Calculated properties

compound	symmetry	method	result
TmPd2Ge	Pnma	DFT-r2SCAN	interband contribution to ε$_{2}$ at 0.5 eV 45; interband contribution to ε$_{2}$ at 0.75 eV 36; interband contribution to ε$_{2}$ at 1 eV 27; interband contribution to ε$_{2}$ at 1.25 eV 26; interband contribution to ε$_{2}$ at 1.5 eV 25; interband contribution to ε$_{2}$ at 2 eV 23
URuGa$_{5}$	P4/mmm	DFT-r2SCAN	plasma frequency ω$_{p}$ 2.83 eV; r.m.s. Fermi speed 3.14 ×10⁵ m/s; resistivity–mean free path product (ρλ) 22.3 ×10⁻¹⁶ Ω m²; smallest intraband plasma frequency 2.12 eV; plasma frequency along the direction where it is highest 3.13 eV; resistivity × MFP along the best axis 19.4 ×10⁻¹⁶ Ω m²